DFT results

At the r²SCAN level, Si 2p core electrons in C-type Lu2Si2O7 (reference: silicon, in space group 227) shows a binding energy from the valence band top of 99.45 eV, a binding energy shift of 0.66 eV, an initial state part of the shift of -1.58 eV and a screening part of the shift of 2.25 eV. At the r²SCAN level, Al2ZnRh4Ni [P4/mmm] shows a net magnetic moment of 0.28 μB per atom. According to r²SCAN, CuTi3 [P4/mmm] has a colour CIELAB (L*) of 79, a colour CIELAB (a*) of 8, a colour CIELAB (b*) of 2 and a colour CIELAB (C*) of 8. At the r2SCAN+rVV10 level, NH4GaF4 [I4/mcm] (remark: has imaginary modes; without LO-TO splitting) shows a highest zone-center phonon frequency of 3479 cm⁻¹. According to r²SCAN, Ir2NbScSb2 [Pmn2_1] has an electron mass (along c) of 0.45 m_e, an electron mass (along a) of 0.66 m_e and an electron mass (along b) of 1.1 m_e. According to PBEsol+DMFT, a SnCr4S8(0 0 1) slab [F-43m] (thickness t = 10.0 Å) has a largest lasting moment of a d shell in the paramagnet of 3.095 μB and a largest instantaneous moment of a d shell of 3.331 μB. According to r²SCAN, Sc2Ba2O5 [P4/mmm] (at 300 kelvin) has a lattice thermal conductivity within one 100 nm grain (a) of 2.8 W/(m K), a lattice thermal conductivity within one 100 nm grain (b) of 2.8 W/(m K) and a lattice thermal conductivity within one 100 nm grain (c) of 2.0 W/(m K). According to r2SCAN with HSE06 band edges, S incorporated on the Se sublattice in RuBiSe [P2_1/c] (growth conditions giving the lowest defect formation energy) has a formation energy with Fermi level at valence band top (charge +2) of 0.53 eV and a formation energy with Fermi level at valence band top (charge 0) of 0.14 eV. At the r2SCAN+rVV10 level, non-crystalline Si-Ge-O (cation ratio Si:Ge = 72:28) (remark: a learned potential made the glass) shows a density of 2.692 g/cm³, a Young's modulus of 65.829 GPa, a mean coordination of the cations of 4.010, a mean bond length of 1.657 Å and a formation energy of -2.623 eV/atom. According to HSE06, Ga2MnS2Se2 [P1] has a lowest optical phonon at the zone centre (negative if imaginary) of 85.19 cm⁻¹. At the r²SCAN level, Al4AgCu3Ca2 [P-4m2] shows a nearest neighbours (Cu–Al) of 2.45 Å, a nearest neighbours (Ag–Al) of 2.55 Å and a nearest neighbours (Ca–Cu) of 3.19 Å. At the r²SCAN level, Mo6V2Ti [C2/m] shows a resistivity times mean free path along worst axis of 11.1 ×10⁻¹⁶ Ω m².